[r2SCAN+U] InCr2VO6 [R3], at 300 K: frequency below which heat is carried in 100 nm grains (50%) = 95 cm-1, frequency below which heat is carried in 100 nm grains (90%) = 268 cm-1
[r2SCAN+U] Mn5CrO8 [No. 12], temp. 600 K: frequency below which heat is carried in 100 nm grains (50%) = 88 cm-1, frequency below which heat is carried in 100 nm grains (90%) = 270 cm-1
[r2SCAN+rVV10] Ag2CdSiTe3S [No. 8], temp. 300 K: frequency below which heat is carried in 100 nm grains (50%) = 25 cm-1, frequency below which heat is carried in 100 nm grains (90%) = 83 cm-1
[DFT-r2SCAN] ytterbium orthoaluminate perovskite, temp. 600 K: frequency below which heat is carried in 100 nm grains (50%) = 83 cm-1, frequency below which heat is carried in 100 nm grains (90%) = 471 cm-1
[r2SCAN+U] NbV3O8 [No. 8], temp. 300 K: frequency below which heat is carried in 100 nm grains (50%) = 88 cm-1, frequency below which heat is carried in 100 nm grains (90%) = 295 cm-1
[DFT-r2SCAN] Ba3Si2B6O16 [No. 2], temp. 600 K: frequency below which heat is carried in 100 nm grains (50%) = 81 cm-1, frequency below which heat is carried in 100 nm grains (90%) = 524 cm-1
[r2SCAN+rVV10] RbMnAs [P4/nmm], at 300 K: frequency below which heat is carried in 100 nm grains (50%) = 57 cm-1, frequency below which heat is carried in 100 nm grains (90%) = 115 cm-1
[r2SCAN+rVV10] Mg2SnSiAs4 [No. 82], temp. 300 K: frequency below which heat is carried in 100 nm grains (50%) = 58 cm-1, frequency below which heat is carried in 100 nm grains (90%) = 132 cm-1
[DFT-r2SCAN] Dy2Zn(SO4)2(TeO3)2 [P-1], at 300 K: frequency below which heat is carried in 100 nm grains (50%) = 48 cm-1
[DFT-r2SCAN] YScO2Se [P21/m], at 300 K: frequency below which heat is carried in 100 nm grains (50%) = 93 cm-1, frequency below which heat is carried in 100 nm grains (90%) = 355 cm-1
[r2SCAN+rVV10] AsSe2 [C2], at 300 K: frequency below which heat is carried in 100 nm grains (50%) = 37 cm-1, frequency below which heat is carried in 100 nm grains (90%) = 105 cm-1
[r2SCAN+rVV10] InSbS4 [No. 10], temp. 600 K: frequency below which heat is carried in 100 nm grains (50%) = 62 cm-1, frequency below which heat is carried in 100 nm grains (90%) = 142 cm-1
[r2SCAN+U] Li2CrVO4 [No. 12], temp. 300 K: frequency below which heat is carried in 100 nm grains (50%) = 160 cm-1, frequency below which heat is carried in 100 nm grains (90%) = 345 cm-1
[DFT-r2SCAN] lithium holmium tetraphosphate [No. 15], temp. 600 K: frequency below which heat is carried in 100 nm grains (50%) = 62 cm-1, frequency below which heat is carried in 100 nm grains (90%) = 695 cm-1
[DFT-r2SCAN] In(IO3)3 [P63], at 600 K: frequency below which heat is carried in 100 nm grains (50%) = 30 cm-1, frequency below which heat is carried in 100 nm grains (90%) = 217 cm-1
[DFT-r2SCAN] CuMgRhO4 [No. 74], temp. 600 K: frequency below which heat is carried in 100 nm grains (50%) = 89 cm-1, frequency below which heat is carried in 100 nm grains (90%) = 229 cm-1